formula, symmetry, system, theory, surface energy γ [J m-2]
In3GaP3Sb, Amm2, "(010) surface, 8.4 Å film", hybrid DFT (HSE06), 0.69
Mo2O3, R-3c, (10-17) surface plane, DFT (r2SCAN), 2.44
V5S4, I4/m, "(101) surface, 11.8 Å film", DFT (r2SCAN), 1.62
mullite-type PbAlO(BO3), -, "(100) surface plane, terminated by O (out of 3 O) over B, 2 O (out of 3 O) and O", DFT (r2SCAN), 1.02
Ba2Au3, R-3m, "(10-11) surface plane, 12.2 Å slab", DFT-PBEsol, 0.69
HfIrCu, Cmcm, (130) surface, DFT (r2SCAN), 1.82
RbZnP, P-6m2, "(11-20) surface, 6.1 Å film", MACE-MPA-0 (machine-learned potential), 0.43
Cd5Se4S, P3m1, (11-21) surface plane, r²SCAN+rVV10, 0.51